When CuLaPt2Zn in I-4m2, tetragonal is calculated with r2SCAN, the interband ε2 at 0.5 eV is 67, the interband ε2 at 0.75 eV is 61, the interband ε2 at 1 eV is 36, the interband ε2 at 1.25 eV is 16, the interband ε2 at 1.5 eV is 14 and the interband ε2 at 2 eV is 14.

We ran MS2 on AsBeK in P-6m2, hexagonal and found that its calculated VBM–CBM gap is 1.40 eV.

We ran r2SCAN on AgTh2 in I4/mcm, tetragonal and found that its modulus of elasticity in shear is 25.3 GPa, its modulus of elasticity is 68.1 GPa, its ν is 0.35, its density is 11.3 g/cc, its inverse volume compressibility is 74.4 GPa and its universal anisotropy index A^U is 0.18.

We ran MACE-MPA-0 (machine-learned potential) on NiPdSn in P-62m, hexagonal and found that its Voigt–Reuss–Hill shear modulus is 37.41 GPa, its Hill Young's modulus EH is 103.0 GPa, its single-crystal elastic constant C11 is 201.5 GPa, its single-crystal elastic constant C12 is 125.7 GPa, its single-crystal elastic constant C13 is 124.3 GPa and its single-crystal elastic constant C33 is 141.1 GPa.